DFT results

[r²SCAN+rVV10] C8H15F3N4O4 (P21, no. 4): nearest-neighbour bond length d(H–N) = 1.01 Å, nearest-neighbour bond length d(C–H) = 1.09 Å, nearest-neighbour bond length d(C–O) = 1.25 Å, nearest-neighbour bond length d(C–N) = 1.33 Å, nearest-neighbour bond length d(C–F) = 1.34 Å
[r²SCAN+rVV10 with HSE06 band edges] Cmcm InI(010) on 4H SiC(10-10): band offset VBM(InI) − VBM(SiC) = 0.86 eV, band offset CBM(InI) − CBM(SiC) = -0.86 eV